Fe5GaIn2 [P4/mmm] by DFT (PBEsol) → density of states within about 0.4 eV of the Fermi level 0.945 states/eV per atom, spin polarisation near the Fermi level -48.35 %, largest spin moment on one atom 2.688 μB
Co9AgSn2 intermetallic [P-3m1, #164] by DFT (PBEsol) → density of states within about 0.4 eV of the Fermi level 1.311 states/eV per atom, spin polarisation near the Fermi level -67.92 %, largest spin moment on one atom 1.802 μB
Y2Pt3PdGa4 intermetallic [C222, #21] by r2SCAN+rVV10 → density of states within about 0.4 eV of the Fermi level 0.498 states/eV per atom
Sn3TaS5Se3 [Pm, #6], on the lattice of VSn3S5Se3 by vdW-DF-cx → density of states within about 0.4 eV of the Fermi level 0.203 states/eV per atom
YCrGa5 intermetallic [P4/mmm, #123], spins alternating (001) planes by DFT (PBEsol) → density of states within about 0.4 eV of the Fermi level 0.438 states/eV per atom, largest spin moment on one atom 2.187 μB, energy relative to the ferromagnetic start -1.72 meV per Cr atom
titanium tantalum oxide Ti3TaO7 [C2221, #20] by PBEsol+U → density of states within about 0.4 eV of the Fermi level 0.251 states/eV per atom, spin polarisation near the Fermi level 48.37 %, largest spin moment on one atom 0.792 μB
Au7AgIn6Sn2 [Pmm2] by DFT (LDA) → density of states within about 0.4 eV of the Fermi level 0.328 states/eV per atom
MnCoZn2 intermetallic [Pmmm, #47] by BEEF-vdW → density of states within about 0.4 eV of the Fermi level 0.669 states/eV per atom, spin polarisation near the Fermi level -50.17 %, largest spin moment on one atom 3.025 μB
CoInSn [P4/mbm], 1 + 1 superlattice by hybrid DFT (HSE06) → density of states within about 0.4 eV of the Fermi level 0.413 states/eV per atom
Mg3TiNi4 intermetallic [P4/mmm, #123], copper dopant on a nickel site (9-fold site), 1 in 16 by DFT (PBEsol) → density of states within about 0.4 eV of the Fermi level 0.620 states/eV per atom
Ti6CN5 [P-3m1, #164], phosphorus dopant on a nitrogen site (site 3 of 3), 1 in 20 by HISS → density of states within about 0.4 eV of the Fermi level 0.273 states/eV per atom
W3NbSe7Te [P3m1, #156] by HSE06+D3(BJ) → density of states within about 0.4 eV of the Fermi level 0.196 states/eV per atom
yttrium silver silicide YAgSi [P63/mmc, #194] by r2SCAN-L → density of states within about 0.4 eV of the Fermi level 0.378 states/eV per atom
manganese rhenium boride MnRe7B8 [Cm, #8], on the lattice of MnFe7B8 by SCAN+rVV10 → density of states within about 0.4 eV of the Fermi level 0.395 states/eV per atom
Mo10B4AsP [I422, #97] by SCAN+rVV10 → density of states within about 0.4 eV of the Fermi level 0.622 states/eV per atom